Calculated properties

| crystal | space group | functional | clamped-ion permittivity ε<sub>∞</sub> computed with the r2SCAN functional |
|---|---|---|---|
| BeMgO<sub>4</sub>Si | Pnma, no. 62 | r2SCAN | 2.72 |
| ScAl3O6 | Cm | r2SCAN | 3.28 |
| chalcopyrite As<sub>2</sub>MgSi | - | r2SCAN | 8.66 |
| GaGeSe | R-3m, no. 166 | r2SCAN | 8.74 |
| CdIn<sub>2</sub>P<sub>4</sub>Si | I-42m, no. 121 | r2SCAN | 9.61 |
| K<sub>2</sub>PtTe<sub>2</sub> | Immm, no. 71 | r2SCAN | 6.37 |